crystal, symmetry, method, result
HgMg₂Se₃, "Cc, #9", r²SCAN, "phonon MFP at 50% of cumulative κL at 300 K from the Boltzmann transport equation with r2SCAN 52.9 nm; average lattice thermal conductivity κL at 300 K without isotope scattering (Boltzmann transport equation, r2SCAN) 1.37 W/(m·K); 4-phonon to total scattering rate ratio for heat-carrying modes (phonon BTE, r2SCAN, 300 K) 23.4 %"
W₈Sn₅O₂₂, "P6₃/m, #176", r²SCAN, "phonon MFP at 50% of cumulative κL at 300 K from the Boltzmann transport equation with r2SCAN 78.4 nm; 4-phonon to total scattering rate ratio for heat-carrying modes (phonon BTE, r2SCAN, 300 K) 12.2 %"